DFT results

In on Cd's site in Cd4Te2SeS in I-42m was studied in HSE06 hybrid DFT, where its (+1/0) charge transition level above the VBM equals 1.36 eV and its (+1/0) charge transition level below the CBM equals 0.01 eV.
Cs4NdPm3Se8 in R-3m was studied in r²SCAN+rVV10, where its atomic volume equals 34 A^3/atom.
Within r²SCAN+rVV10, Ga1 La4 P1 S2 in #10 is found to have an average Bader volume per La atom of 23.4 Å^3, an average Bader volume per Ga atom of 34.1 Å^3, an average Bader volume per P atom of 32.3 Å^3 and an average Bader volume per S atom of 29.5 Å^3.
Within r²SCAN+rVV10 with HSE06 band edges, the orthorhombic BaSi2O5 (100)/trigonal MgAl2C2 (0001) interface is found to have a valence band step from MgAl2C2 to BaSi2O5 of -4.95 eV and a conduction band step from MgAl2C2 to BaSi2O5 of -0.792 eV.
Ag2GeTe2Se in Cmc21 was studied in HSE06 + SOC, where its undoped conductivity σ divided by scattering time τ at room temperature equals 7.7e-05 ×10¹⁸ per Ω m s, its undoped conductivity σ divided by scattering time τ at 600 K equals 0.033 ×10¹⁸ per Ω m s and its undoped conductivity σ divided by scattering time τ at 900 K equals 0.26 ×10¹⁸ per Ω m s.
MoRh5Zn4 in P4/mmm was studied in r2SCAN meta-GGA, where its principal EFG component V_zz at the Mo site equals 4.01 ×10²¹ V/m², its η of the EFG at Mo equals 0.00, its magnitude of the Mo quadrupole coupling constant equals 2.14 MHz and its highest NQR transition frequency for Mo equals 0.641 MHz.
cesium lead zinc telluride (Cs2PbZn2Te4) in #12 was studied in r²SCAN+rVV10, where its principal EFG component V_zz at the Zn site equals -3.10 ×10²¹ V/m², its η of the EFG at Zn equals 0.44, its magnitude of the Zn quadrupole coupling constant equals 9.14 MHz and its highest NQR transition frequency for Zn equals 2.65 MHz.
glassy 84.7HfO2-5.8Y2O3-9.5MgO (mol%) was studied in r²SCAN+rVV10 (remark: a learned potential made the glass), where its harmonic c_V at 100 K equals 0.124 J g⁻¹ K⁻¹, its harmonic c_V at 150 K equals 0.185 J g⁻¹ K⁻¹, its harmonic c_V at 200 K equals 0.233 J g⁻¹ K⁻¹, its harmonic c_V at 250 K equals 0.268 J g⁻¹ K⁻¹, its harmonic c_V at room temperature equals 0.294 J g⁻¹ K⁻¹ and its harmonic c_V at 400 K equals 0.327 J g⁻¹ K⁻¹.